DFT results

## hexagonal CaCu3Si2 (space group P63/mmc, #194)
BEEF-vdW results
remark: doubtful: it includes the strain energy of another functional's geometry
heat of formation: -0.19 eV per atom

## orthorhombic Sr2Pd2GaAl (space group Ibam, #72)
DFT-r2SCAN results
real part of the dielectric function at 633 nm: -6.3
ε_2 at 633 nm: 15

## orthorhombic aluminium tantalate (space group Pbcn, #60)
DFT-r2SCAN results
energy separation between the two highest valence bands: 0.00 eV

## wolframite indium orthotantalate (space group P2/c, #13), under uniaxial strain of +1% in the [010] direction
DFT-HSE06 results
calculated direct gap E_g,dir: 5.534 eV

## BaInF5 (space group Immm)
DFT-r2SCAN results
modulus of elasticity in shear: 18.0 GPa
modulus of elasticity: 49.0 GPa
Poisson's ratio: 0.36
density ρ: 4.09 g/cm³
incompressibility K: 55.3 GPa
universal elastic anisotropy index: 14

## orthorhombic Ni5CuGe2 (space group Pbam, #55)
DFT-r2SCAN results
3d orbital population per Ni atom (occupied states): 8.9
barycentre of the filled part of the Ni 3d band referenced to the Fermi energy: -2.17 eV
3d orbital population per Cu atom (occupied states): 9.7
barycentre of the filled part of the Cu 3d band referenced to the Fermi energy: -3.58 eV
4s orbital population per Ge atom (occupied states): 1.5
barycentre of the filled part of the Ge 4s band referenced to the Fermi energy: -10.01 eV

## tetragonal Ca3Rh2Cu (space group P4/mmm, #123)
DFT-r2SCAN results
unscreened free-electron (Drude) plasma energy: 4.63 eV
minimum unscreened ħω_p over polarizations: 3.97 eV
lowest volume plasmon energy E_p: 9.96 eV
Q_LSP (−ε′/ε″) at 633 nm: 0.98
solar absorptance α_s (opaque): 32 %
daylight transmittance of a 10 nm film: 39 %

## orthorhombic Sr3Al2Ge2 (space group Immm, #71)
DFT-r2SCAN results
ħω_p: 2.3 eV
Fermi velocity v_F (rms): 0.47 ×10⁶ m/s
Allen–Dynes logarithmically averaged phonon energy: 16 meV
root-mean-square phonon energy ħω_2 weighted by electron–phonon coupling: 19 meV
electron-phonon coupling constant λ times mean square phonon energy: 110 meV²
phonon energy ħω where cumulative λ(ω) reaches λ/2: 16 meV

## cubic AlAs(100)/tetragonal Rb2HgO2(001)
r2SCAN+rVV10 results
ideal work of separation (W_sep): 0.969 J/m²
shortest nearest-neighbour distance across the interface: 1.81 angstrom
interface dipole (ID): 5.19 eV

## hexagonal Y2MgC (space group P63/mmc, #194)
DFT-r2SCAN results
average interband contribution to Im(ε) in the 800–2500 nm range: 35

## tetragonal Mg4IrGa (space group I4/mcm, #140)
DFT-r2SCAN results
5d orbital population per Ir atom (occupied states): 8.7
barycentre of the filled part of the Ir 5d band referenced to the Fermi energy: -2.69 eV
4s orbital population per Ga atom (occupied states): 1.5
barycentre of the filled part of the Ga 4s band referenced to the Fermi energy: -7.00 eV
4p orbital population per Ga atom (occupied states): 3.4
barycentre of the filled part of the Ga 4p band referenced to the Fermi energy: -2.85 eV

## monoclinic Fe4AlGe (space group C2/m, #12)
DFT-r2SCAN results
maximum on-site magnetic moment: 2.62 μB
magnetic polarization J: 1.57 T
modulus of the electron spin polarization P(E_F): 30 %
energy by which FM order is favored over the best competing order: 88 meV per magnetic atom

## triclinic PbOsF7 (space group P-1, #2)
r2SCAN+rVV10 shifted to the HSE06 gap results
lowest photon energy with direct absorption coefficient α_dir ≥ 1 μm⁻¹: 3.60 eV
calculated onset–gap separation (E_onset − E_gap): 0.07 eV
lowest photon energy with direct absorption coefficient α_dir ≥ 10 μm⁻¹: 4.84 eV
absorption coefficient at 589 nm from direct transitions: 0.00 per μm
ideal solar conversion efficiency of a 0.5 micron thick PV cell without phonon-assisted absorption: 0.8 %

## LaCuAgZn3 (space group P-6m2)
DFT-r2SCAN results
absolute value of eQV_zz/h at the zinc nucleus: 9.18 MHz
highest nuclear quadrupole resonance frequency of zinc: 2.71 MHz

## BaAc2MnS5 (space group I4/mcm)
r2SCAN+rVV10 results
critical temperature for antiferromagnetic order: 60 K
molecular-field ordering temperature: 88 K
Curie–Weiss temperature: -88 K
total magnon bandwidth W_mag: 9.1 meV
maximum spin wave speed c_max: 7.1 km/s
magnon velocity (minimum): 3.8 km/s

## monoclinic HfPt8Cu2 (space group C2/m, #12)
DFT-r2SCAN results
absolute value of eQV_zz/h at the copper nucleus: 5.03 MHz
highest nuclear quadrupole resonance frequency of copper: 2.77 MHz

## orthorhombic Bi2Se3 (space group Pnma), self-trapped electron
r2SCAN+rVV10 results
remark: no self-trapped carrier was found
E_ST: 0.00 eV

## CaAuBi2 (space group P4/nmm)
r2SCAN+rVV10 results
V_zz at the Ca nucleus: -0.36 ×10²¹ V/m²
EFG asymmetry (Ca): 0.00
absolute value of eQV_zz/h at the calcium nucleus: 0.358 MHz
highest nuclear quadrupole resonance frequency of calcium: 0.077 MHz

## orthorhombic Hf3Ru4Sn (space group Pmmm, #47)
DFT-r2SCAN results
DOS at E_F with SOC: 0.06 per eV per atom

## Sc2Ni9Cu (space group P4/mmm)
DFT-r2SCAN results
net magnetization: 0.27 μB/atom

## triclinic HfTiV2Se2Te6 (space group P1, #1)
HSE06+D3(BJ) results
average DOS within approximately ±0.4 eV of the Fermi level: 0.277 states/eV per atom
spin polarization around the Fermi energy: 29.61 %
highest spin magnetic moment among all atomic sites: 1.835 μB

## tetragonal Ca2Pt3ZnGe4 (space group P-4m2, #115)
DFT-r2SCAN results
average partial charge on calcium by Bader partitioning: 1.44 e
average partial charge on platinum by Bader partitioning: -1.23 e
average partial charge on zinc by Bader partitioning: 0.23 e
average partial charge on germanium by Bader partitioning: 0.14 e

## tetragonal Pt6InGe (space group P4/mmm, #123)
r2SCAN+rVV10 results
remark: doubtful: it includes the strain energy of another functional's geometry
heat of formation: -0.36 eV per atom

## tetragonal ordered InP0.4Sb0.6 (space group I-4m2, #119)
r2SCAN+D3(BJ)-ATM results
cell volume per atom: 30.8 A^3/atom

## tetragonal NaAcMo2O8 (space group I-4, #82)
DFT-r2SCAN results
cell volume per atom: 14.6 A^3/atom

## BaZn2GeSi (space group I4mm), La substituting for Ba, 1 in 5
rVV10 results
average DOS within approximately ±0.4 eV of the Fermi level: 0.273 states/eV per atom

## orthorhombic Cr2CoC (space group Pnma, #62)
DFT (LDA) results
calculated energy band gap: 0.00 eV

## monoclinic Li2VO3 (space group C2/m, #12)
r2SCAN+U results
bulk modulus K: 118 GPa

## monoclinic La2Ir2Zn3 (space group C2/m, #12)
DFT-r2SCAN results
ε″ (interband, 3 eV): 14
ε″ (interband, 5 eV): 8.3

## hexagonal MgNb3S6 (space group P6322, #182)
DFT-r2SCAN results
maximum ρλ over the transport axes: 81.9 ×10⁻¹⁶ Ω m²

## cubic MnRuPdAl (space group F-43m, #216)
DFT-r2SCAN results
reflectivity for light of wavelength 450 nm: 49 %
reflectivity for light of wavelength 550 nm: 50 %
reflectivity for light of wavelength 633 nm: 48 %
reflectivity for light of wavelength 650 nm: 48 %

## rhombohedral SrNiF6 (space group R-3m, #166), (11-20) face, terminated by 2 F over SrNiF2, from the bulk band edges
r2SCAN+U results
surface electron affinity: 7.46 eV